compound, symmetry, functional, result
Ga3 Mn1 Rh2 Ti3, "P6̄2m, hexagonal", r2SCAN, unscreened Drude ħω_p 2.64 eV; minimum Drude plasma frequency over polarization directions 2.34 eV; ħω of the lowest plasmon 14.42 eV; solar absorptance of an opaque sample 48 %; visible light transmission (VLT) through a 10 nm film 14 %; hyperbolic spectral bandwidth Δ(ħω) 0.00 eV
Ru1 Sc3 Zn8, "R3m, rhombohedral", r2SCAN, unscreened Drude ħω_p 2.54 eV; minimum Drude plasma frequency over polarization directions 2.06 eV; ħω of the lowest plasmon 13.80 eV; −ε′/ε″ (633 nm) 0.00; solar absorptance of an opaque sample 43 %; visible light transmission (VLT) through a 10 nm film 24 %
Ag1 Mg1 Zn1, "Imma, orthorhombic", r2SCAN, unscreened Drude ħω_p 6.55 eV; minimum Drude plasma frequency over polarization directions 5.97 eV; ħω of the lowest plasmon 9.55 eV; −ε′/ε″ (633 nm) 1.1; solar absorptance of an opaque sample 25 %; visible light transmission (VLT) through a 10 nm film 23 %
La2Ni3IrGa4, P-4m2, r2SCAN, unscreened Drude ħω_p 3.96 eV; minimum Drude plasma frequency over polarization directions 2.73 eV; ħω of the lowest plasmon 13.56 eV; −ε′/ε″ (633 nm) 0.14; solar absorptance of an opaque sample 38 %; visible light transmission (VLT) through a 10 nm film 25 %
Ti2Nb3Si4, P21/c, r2SCAN, unscreened Drude ħω_p 2.97 eV; minimum Drude plasma frequency over polarization directions 2.85 eV; ħω of the lowest plasmon 19.41 eV; solar absorptance of an opaque sample 44 %; visible light transmission (VLT) through a 10 nm film 25 %; hyperbolic spectral bandwidth Δ(ħω) 0.00 eV
Dy1 Ge2 Pt2, "P4/nmm, tetragonal", r2SCAN, unscreened Drude ħω_p 4.94 eV; minimum Drude plasma frequency over polarization directions 3.75 eV; ħω of the lowest plasmon 16.03 eV; −ε′/ε″ (633 nm) 0.31; solar absorptance of an opaque sample 42 %; visible light transmission (VLT) through a 10 nm film 39 %
B1 Ba2 Ir2 Sn2, "C2/m, monoclinic", r2SCAN, unscreened Drude ħω_p 2.58 eV; minimum Drude plasma frequency over polarization directions 1.62 eV; ħω of the lowest plasmon 11.20 eV; solar absorptance of an opaque sample 55 %; visible light transmission (VLT) through a 10 nm film 37 %; hyperbolic spectral bandwidth Δ(ħω) 0.00 eV
Sr2Zn5Sn3, P4mm, r2SCAN, unscreened Drude ħω_p 4.21 eV; minimum Drude plasma frequency over polarization directions 2.35 eV; ħω of the lowest plasmon 12.13 eV; solar absorptance of an opaque sample 43 %; visible light transmission (VLT) through a 10 nm film 19 %; hyperbolic spectral bandwidth Δ(ħω) 0.08 eV
Sr2AuIn2, Amm2, r2SCAN, unscreened Drude ħω_p 4.34 eV; minimum Drude plasma frequency over polarization directions 2.96 eV; ħω of the lowest plasmon 10.49 eV; −ε′/ε″ (633 nm) 0.73; solar absorptance of an opaque sample 37 %; visible light transmission (VLT) through a 10 nm film 47 %
Zr2Zn3Al3, Pmmm, r2SCAN, unscreened Drude ħω_p 5.13 eV; minimum Drude plasma frequency over polarization directions 4.75 eV; ħω of the lowest plasmon 15.72 eV; solar absorptance of an opaque sample 48 %; visible light transmission (VLT) through a 10 nm film 22 %; hyperbolic spectral bandwidth Δ(ħω) 0.00 eV
Al1 Li1 O1 Y2, "P4/mmm, tetragonal", r2SCAN, unscreened Drude ħω_p 1.89 eV; minimum Drude plasma frequency over polarization directions 1.60 eV; ħω of the lowest plasmon 11.19 eV; solar absorptance of an opaque sample 53 %; visible light transmission (VLT) through a 10 nm film 35 %; hyperbolic spectral bandwidth Δ(ħω) 0.00 eV
Sr2Ag2Zn3, C2/m, r2SCAN, unscreened Drude ħω_p 4.61 eV; minimum Drude plasma frequency over polarization directions 2.92 eV; ħω of the lowest plasmon 8.74 eV; −ε′/ε″ (633 nm) 1.2; solar absorptance of an opaque sample 29 %; visible light transmission (VLT) through a 10 nm film 42 %
CuGeAs2, I-42d, r2SCAN, unscreened Drude ħω_p 4.18 eV; minimum Drude plasma frequency over polarization directions 4.06 eV; ħω of the lowest plasmon 17.02 eV; solar absorptance of an opaque sample 53 %; visible light transmission (VLT) through a 10 nm film 51 %; hyperbolic spectral bandwidth Δ(ħω) 0.00 eV
Ga1 Pd1 Sr1, "P6₃/mmc, hexagonal", r2SCAN, unscreened Drude ħω_p 5.50 eV; minimum Drude plasma frequency over polarization directions 4.12 eV; ħω of the lowest plasmon 6.43 eV; −ε′/ε″ (633 nm) 1.8; solar absorptance of an opaque sample 32 %
VRh4Pt, Cmmm, r2SCAN, unscreened Drude ħω_p 5.42 eV; minimum Drude plasma frequency over polarization directions 4.44 eV; ħω of the lowest plasmon 9.25 eV; −ε′/ε″ (633 nm) 0.59; solar absorptance of an opaque sample 23 %; visible light transmission (VLT) through a 10 nm film 8 %
Mg2In5, I4/mmm, r2SCAN, unscreened Drude ħω_p 4.52 eV; minimum Drude plasma frequency over polarization directions 3.64 eV; ħω of the lowest plasmon 11.36 eV; −ε′/ε″ (633 nm) 0.51; solar absorptance of an opaque sample 27 %; visible light transmission (VLT) through a 10 nm film 10 %
Ca2 Ge3 P1 Pt4, "P4̄m2, tetragonal", r2SCAN, unscreened Drude ħω_p 4.62 eV; minimum Drude plasma frequency over polarization directions 2.06 eV; ħω of the lowest plasmon 16.37 eV; −ε′/ε″ (633 nm) 0.58; solar absorptance of an opaque sample 38 %; visible light transmission (VLT) through a 10 nm film 37 %
C2 La4 Se1, "R3̄m, rhombohedral", r2SCAN+rVV10, unscreened Drude ħω_p 2.61 eV; minimum Drude plasma frequency over polarization directions 1.56 eV; ħω of the lowest plasmon 10.87 eV; solar absorptance of an opaque sample 61 %; visible light transmission (VLT) through a 10 nm film 34 %; hyperbolic spectral bandwidth Δ(ħω) 0.00 eV
Al1 Li1 Pt1 Sc1, "F4̄3m, cubic", r2SCAN, unscreened Drude ħω_p 4.15 eV; ħω of the lowest plasmon 4.98 eV; transparency window width above the plasmon energy 0.00 eV; solar absorptance of an opaque sample 54 %; visible light transmission (VLT) through a 10 nm film 27 %; average interband contribution to Im(ε) in the 800–2500 nm range 5.5
Dy1 Ge1 Mn1, "Pnma, orthorhombic", r2SCAN, unscreened Drude ħω_p 1.91 eV; minimum Drude plasma frequency over polarization directions 1.80 eV; ħω of the lowest plasmon 15.68 eV; solar absorptance of an opaque sample 52 %; visible light transmission (VLT) through a 10 nm film 28 %; hyperbolic spectral bandwidth Δ(ħω) 0.00 eV
Mo1 W3, "P2/m, monoclinic", r2SCAN, unscreened Drude ħω_p 7.57 eV; minimum Drude plasma frequency over polarization directions 7.48 eV; ħω of the lowest plasmon 10.59 eV; solar absorptance of an opaque sample 37 %; visible light transmission (VLT) through a 10 nm film 16 %; hyperbolic spectral bandwidth Δ(ħω) 0.00 eV
Mg2IrZn, Pmmn, r2SCAN, unscreened Drude ħω_p 5.14 eV; minimum Drude plasma frequency over polarization directions 4.52 eV; ħω of the lowest plasmon 15.02 eV; −ε′/ε″ (633 nm) 0.33; solar absorptance of an opaque sample 36 %; visible light transmission (VLT) through a 10 nm film 23 %
Bi1 Ir1 Te1, "P2₁/c, monoclinic", r2SCAN+rVV10, unscreened Drude ħω_p 1.61 eV; minimum Drude plasma frequency over polarization directions 1.32 eV; ħω of the lowest plasmon 18.70 eV; solar absorptance of an opaque sample 51 %; visible light transmission (VLT) through a 10 nm film 18 %; hyperbolic spectral bandwidth Δ(ħω) 0.00 eV
P1 Sn3 Zr5, "P6₃/mcm, hexagonal", r2SCAN, unscreened Drude ħω_p 2.74 eV; minimum Drude plasma frequency over polarization directions 2.36 eV; ħω of the lowest plasmon 17.28 eV; solar absorptance of an opaque sample 48 %; visible light transmission (VLT) through a 10 nm film 23 %; hyperbolic spectral bandwidth Δ(ħω) 0.00 eV